Computed values

TaAl (space group P4/mmm) was studied in revPBE, where its volume of the conventional unit cell equals 33.88 Å³ and its number of atoms in the cell equals 2. TiTaNbCo9 (space group P4mm) was studied in PET-OMat-S (machine-learned potential), where its cell volume V (Z = 1) equals 142.1 Å³. Within DFT-HSE06, Hf3Pd2Al3 (space group P-62m) is found to have a volume of the unit cell of 146.6 Å³ and a number of formula units Z of 1. CdZn3Se4 (space group I-42m) was studied in DFT-HSE06, where its cell volume equals 391.8 Å³, its number of atoms in the cell equals 16 and its volume per atom equals 24.49 Å³.